| Crystal | Space group | Functional | Ce(III) 5d level depth below EC (est.) [eV] |
|---|---|---|---|
| Gd₄Lu₂Al₉SiO₂₃N | No. 5 | r2SCAN+U, at the ground state's structure | 0.40 |
| La3Sb5O12 | I-43m | PBEsol, at the ground state's structure | 0.38 |
| monticellite (CaMgSiO4) | Pnma | r2SCAN+U, at the ground state's structure | 0.95 |
| Cs₂SrCaBr₆ | No. 14 | PBEsol, at the ground state's structure | 1.57 |
| CaLuYO₄ | No. 62 | PBEsol, at the ground state's structure | 0.19 |